formula; symmetry; functional; electron mass (in the ab plane) [m_e]
trigonal Rb2LiRuCl6; P-3m1, #164; r²SCAN+rVV10; 5.4